compound, space group, functional, result
HfFe2Ge, "Fm-3m, #225", r2SCAN shifted to the HSE06 gap, α at 589 nm (direct transitions only) 9.0 per μm; photovoltaic efficiency limit of a 0.5 μm film from direct optical transitions 9.6 %
C20H22F6S2Sb, "P-1, #2", r2SCAN+rVV10 shifted to the HSE06 gap, α at 589 nm (direct transitions only) 0.00 per μm
CrAmCmHfO6, F-43m, r2SCAN+U shifted to the HSE06 gap, α at 589 nm (direct transitions only) 32 per μm; photovoltaic efficiency limit of a 0.5 μm film from direct optical transitions 28.4 %
pyrite-type MgTe2, "Pa-3, #205", r2SCAN+rVV10 shifted to the HSE06 gap, α at 589 nm (direct transitions only) 0.010 per μm; photovoltaic efficiency limit of a 0.5 μm film from direct optical transitions 12.0 %